Computed values

potassium gold selenide KAuSe (space group Cmcm) | r2SCAN+rVV10 | elastic stiffness C11 48.2 GPa | elastic stiffness C12 4.0 GPa | elastic stiffness C13 3.6 GPa | elastic stiffness C22 48.7 GPa | elastic stiffness C23 22.5 GPa | elastic stiffness C33 28.3 GPa
C22H16Cd2N6O8 (space group P-1) | r2SCAN+rVV10 | elastic stiffness C24 -2.8 GPa | elastic stiffness C25 0.1 GPa | elastic stiffness C26 0.4 GPa | elastic stiffness C34 -4.7 GPa | elastic stiffness C35 7.3 GPa | elastic stiffness C36 -6.5 GPa
suanite (Mg2B2O5) | DFT-r2SCAN | elastic stiffness C46 -4.3 GPa
Sb3Te2Se2 (space group C2/m) | r2SCAN+rVV10 | elastic stiffness C44 9.1 GPa | elastic stiffness C55 18.2 GPa | elastic stiffness C66 11.6 GPa | elastic stiffness C15 -2.5 GPa | elastic stiffness C25 2.0 GPa | elastic stiffness C35 9.2 GPa